Calculated properties

We ran PET-OMat-S (machine-learned potential) on Si<sub>4</sub>TaV<sub>2</sub>Zr (space group Pmm2) and found that its conventional cell volume (8 atoms) is 121.7 Å³.
We ran optB86b-vdW on Sb<sub>4</sub>SnTe<sub>7</sub> (space group P-3m1) and found that its conventional cell volume (12 atoms) is 389.9 Å³.
When ScMn6Sn4Ge2 (space group P6/mmm) is calculated with PBE, the conventional cell volume (13 atoms) is 211.1 Å³.
When face-centered cubic Cu is calculated with PBEsol, the conventional cell volume is 45.07 Å³ and the number of atoms in the cell is 4.
We ran PBE on CGeSi<sub>6</sub> (space group Cm) and found that its conventional cell volume (16 atoms) is 290.4 Å³ and its volume per atom is 18.15 Å³.
When NaBiSe2 (space group R-3m) is calculated with r²SCAN, the conventional cell volume (hexagonal axes) is 322.9 Å³, the number of formula units Z is 3 and the volume per atom is 26.91 Å³.
We ran PBEsol on AsGa<sub>3</sub>InN<sub>3</sub> (space group P3m1) and found that its conventional cell volume is 118.9 Å³ and its number of atoms in the cell is 8.
When MoO<sub>6</sub>RbV (space group Pnma) is calculated with r²SCAN, the conventional cell volume (Z = 4) is 547.9 Å³ and the volume per atom is 15.22 Å³.